At the optPBE-vdW level, molybdenum ditelluride (MoTe₂) (space group Pnnm) shows a unit cell volume (Z = 2) of 148.0 Å³.
According to r2SCAN meta-GGA, BaCuN (space group P4₂/mmc) has a conventional cell volume of 116.9 Å³ and a number of atoms in the cell of 6.
According to r2SCAN+rVV10, Ta2RuCo5 (space group Cmmm) has a cell volume V (Z = 2) of 193.4 Å³.
At the DFT (PBE) level, CsCu3Au6 (space group P-31m) shows a cell volume V of 229.8 Å³ and a number of atoms in the cell of 10.
According to r2SCAN+rVV10, Ca₂SbSeI₅ (space group C2/m) has a unit cell volume of 1377 Å³ and a number of atoms in the cell of 36.
At the rev-vdW-DF2 level, lead(II) sulfide (PbS) (space group P6₃mc) shows a unit-cell volume (Z = 2) of 108.1 Å³.
According to r2SCAN+rVV10, TlSbSi2Se6 (space group P-1) has a unit cell volume (20 atoms) of 602.0 Å³.
At the PET-OMAD-S (machine-learned potential) level, Ti2S3 (space group R-3c) shows a unit cell volume (hexagonal axes, Z = 6) of 514.3 Å³ and a volume per atom of 17.14 Å³.